Calculated properties

At the HSE06 level, Li2FeSiO4 in P21/c shows a theoretical smallest direct band-gap energy Eg,dir of 3.65 eV.
According to r2SCAN with HSE06 band edges, N on the S site (NS) in LaCuOS in P4/nmm (in the growth regime where the defect forms most readily) (remark: further charges may be stable) has a ΔEf(q = 0) with the Fermi energy at the VBM of 3.83 eV and a ΔEf(q = -1) with the Fermi energy at the VBM of 4.88 eV.
At the r²SCAN level, B2 PrHg (remark: without LO-TO splitting) shows an ω_max(Γ) of 79 cm⁻¹.
At the r2SCAN+rVV10 level, BaAs2P in C2/m shows a mean atomic volume of 26.7 Å^3/atom.